Calculated properties

With LDA, we obtain for BaOsSbO6 (P312) a density of states within about 0.2 eV of the Fermi energy of 0.650 states/eV per atom, a near-EF spin polarization of 47.32 % and a maximum atom-resolved spin moment of 0.862 μ_B.
With r²SCAN, we obtain for Ta9Ir (C2/m) (at the lattice parameters of V9Ir) a density of states within about 0.2 eV of the Fermi energy of 0.603 states/eV per atom.
Calculations on ordered BaZn0.5Cd1.5Ge2 (C222) (at the lattice parameters of Ba2MgCd3Ge4) with r²SCAN+SOC (remark: doubtful) yield a density of states within about 0.2 eV of the Fermi energy of 0.296 states/eV per atom.
With GGA-PBEsol, we obtain for CaLaIrZn (Amm2) (-2.25% strain along the [001] axis, no transverse cell relaxation) a density of states within about 0.2 eV of the Fermi energy of 0.681 states/eV per atom, a mean Fermi speed of 3.585 10⁵ m/s, a strain energy per atom of 3.257 meV atom⁻¹ and a uniaxial tensile stress (negative in compression) of -2.121 GPa.
Calculations on ordered LuSe0.25S0.75 (Cmmm) (at the lattice parameters of Sc4SeS3) with r²SCAN yield a density of states within about 0.2 eV of the Fermi energy of 0.311 states/eV per atom.
With MS-B86bl, we obtain for a (10-10) slab of Ag2CrO2 (P-3m1) (slab thickness = 7.6 Å) a density of states within about 0.2 eV of the Fermi energy of 0.319 states/eV per atom, a near-EF spin polarization of 71.19 % and a maximum atom-resolved spin moment of 2.831 μ_B.
Calculations on Sc4AuHgC2 (P-6m2) with WC yield a density of states within about 0.2 eV of the Fermi energy of 0.730 states/eV per atom.
Calculations on Ca4Ga2Al (R-3m) with LDA yield a density of states within about 0.2 eV of the Fermi energy of 0.614 states/eV per atom.